Mg₅InSn₂ [Immm] by r2SCAN meta-GGA -> density of states at the Fermi energy 0.33 per eV per atom
Cs2TeI6 [Fm-3m] by r2SCAN + spin-orbit coupling (remark: The undoped crystal's own electrons and holes change the coefficient by 10 μV/K or more up to 10¹⁸ per cm³ at 900 K, and the second set's often at heavier doping and lower temperature too. Those values hang on the gap, and on giving electrons and holes the same relaxation time. r2SCAN usually makes a gap too narrow. HSE06 gives these bands a gap of 1.58 eV) -> undoped conductivity σ divided by scattering time τ at 900 K 0.0086 ×10¹⁸ per Ω m s
AgAlSnS₄ [I-4], +0.8% isotropic strain within the (001) plane by DFT-LDA -> calculated minimum direct band gap 1.569 eV
KNbWO₆ [Ima2] by r2SCAN meta-GGA -> 2p orbital population per O atom (occupied states) 4.9, VBM-referenced center of mass of the occupied O 2p partial DOS -2.07 eV
La₅Au [Cm] by r2SCAN meta-GGA -> calculated E_gap 0.00 eV
trirutile ZnSb₂O₆, electrons as charge carriers by r2SCAN + spin-orbit coupling -> thermoelectric power (TEP) at 600 K with doping of 1e+18 per cubic centimetre -407 uV/K, thermoelectric power (TEP) at 600 K with doping of 1e+19 per cubic centimetre -216 uV/K, thermoelectric power (TEP) at 600 K with doping of 1e+20 per cubic centimetre -72 uV/K
Cs2Gd2Sb2Se9 [C2/m] by r2SCAN+rVV10 -> modulus of elasticity in shear 13 GPa, modulus of elasticity 34 GPa
TiRhAl [P6₃/mmc] by DFT (PBEsol) -> DOS near E_F (about ±0.2 eV) 0.693 states/eV per atom, isotropic shear modulus μ (Hill approximation) 54.38 GPa, polycrystalline Young's modulus (Hill) 147.7 GPa, C11 297.4 GPa, C12 148.4 GPa, C13 95.86 GPa
thiospinel NiFe₂S₄ by r2SCAN meta-GGA -> avg. Bader vol. (Ni) 12.2 Å³, avg. Bader vol. (Fe) 9.1 Å³, avg. Bader vol. (S) 18.5 Å³
V5Si3 [I4/mcm] by revTPSS -> net magnetic moment μ 0.00 Bohr magnetons per atom
Hf2SnS2Se4 [P3m1] by HSE06+D3(BJ) -> calculated largest gap near E_F 0.937 eV, calculated HOMO-LUMO energy gap ΔE_HL 0.937 eV
Ca₂B₂O₅ [P2₁/c] by r2SCAN meta-GGA -> ΔE_hull 5 meV atom⁻¹, cohesive energy 6.48 eV per atom, density 2.83 g/cm3; vs measured: density = 2.85 g/cm³
Sr₂Ag₄InAl₃ [P-4m2] by r2SCAN meta-GGA -> formation enthalpy -0.27 eV per atom
CdTe, arsenic-on-tellurium substitution (AsTe) by HSE06 hybrid DFT (remark: shallow levels aren't counted) -> lowest stable charge state -1 e
FeAsTe [P2₁/c] by r2SCAN meta-GGA -> electron effective mass m* 1.90 mₑ
Sc₅Ge₂Bi [I4/mcm] by r2SCAN meta-GGA -> saturation magnetisation μ_0M_s 0.13 T, spin polarization at E_F 70 %